First-principles data

Compound & Space group & Case & Method & Remark & Cleaving energy [J/m²] \\
\hline
BiTeI & P3m1 & sheet, 1 layer & PBE+D4 & - & 0.3 \\
KYF2I2 & R3m & sheet, 3 layers & PBE+D3(BJ) & - & 0.8 \\
orthorhombic GeSe & - & sheet, 3-layer & rev-vdW-DF2 & - & 0.5 \\
TlGaSeTe & R3m, #160 & sheet, 1-layer & PBE+D3 & doubtful: it includes the strain energy of another functional's geometry & 0.3 \\
WSSe & R3m, #160 & sheet, 2-layer & PET-OMat-S+D3(BJ) (machine-learned potential) & - & 0.6 \\
aluminum chloride & C2/m & atomically thin sheet, layer count 1 & vdW-DF-cx & - & 0.3 \\
LiOH & P4/nmm & sheet, 4 layers & SevenNet-l3i5+D3(BJ) (machine-learned potential) & - & 0.5 \\
InBr$_3$ & C2/m, #12 & sheet, 1-layer & PBEsol+D3 & doubtful: it includes the strain energy of another functional's geometry & 0.2 \\
Bi$_3$SbTe$_6$ & Cm, #8 & sheet, 2-layer & PBEsol+D3(BJ) & - & 0.8 \\
SnO & Pmn2$_1$, #31 & sheet, 1-layer & PBE+D3(BJ) & - & 0.4 \\
ε-GaTe & P-6m2 & sheet, 3 layers & PET-OMAD-S+D3(BJ) (machine-learned potential) & - & 0.5 \\
α-SnS & Pnma, #62 & sheet, 1-layer & rVV10 & - & 0.5 \\
BiSbSeTe$_2$ & Pm, #6 & sheet, 2-layer & PET-MAD-S 1.6+D3(BJ) (machine-learned potential) & - & 0.3 \\
Zn$_3$SiSe & P3m1, #156 & sheet, 3-layer & r²SCAN+D3(BJ) & - & 0.4 \\
CrMn$_2$O$_6$ & Cmce, #64 & sheet, 1-layer & MACE-MPA-0+D3(BJ) (machine-learned potential) & - & 0.2 \\
GeSb2Te4 & R3m & sheet, 2 layers & optB88-vdW & - & 0.5 \\